When VAl5(10-10) surface [P6_322] (4.2 Å thick) is calculated with DFT-PBEsol, the work function φ is 4.20 eV.
We ran DFT-r2SCAN on Ba5V5O14(01-11) surface [P-3m1] (Ba-terminated, with O beneath) and found that its work function φ is 2.02 eV.
When Zr6MnZn5(110) surface [Immm] (nonmagnetic calculation) is calculated with DFT-r2SCAN, the work function φ is 3.78 eV.
We ran DFT-r2SCAN on Pd2AuZn(110) surface [Fm-3m] (6.6 Å thick) and found that its work function φ is 4.95 eV.
When Cr8P5(031) surface [Amm2] (Cr-terminated, with Cr and P beneath) is calculated with DFT-r2SCAN, the work function φ is 3.90 eV.
When SrInSn4(010) surface [Immm] (10.5 Å thick) is calculated with DFT-PBEsol, the work function φ is 3.97 eV.
We ran r2SCAN+rVV10 on the (131) surface of La5YP6 [C2/m] (ending in La5YP6 over La5YP6) and found that its work function φ is 3.84 eV.
We ran DFT-PBEsol on a slab model of the (101) surface of Ta2Al (ca. 10 Å thick, outermost aluminum exchanged for cobalt) and found that its work function φ is 4.30 eV.